Calculated properties

Rb2Ag2TiSe4 (C222) / r2SCAN+rVV10 / E above hull 0.0 meV atom⁻¹ / crystal binding energy relative to isolated atoms 3.71 eV/atom / density ρ 4.89 g/cc
Y2Te4O11 (C2/c) / r2SCAN meta-GGA / E above hull 0.0 meV atom⁻¹ / crystal binding energy relative to isolated atoms 4.85 eV/atom / density ρ 5.80 g/cc / formation energy with SOC -1.982 eV/atom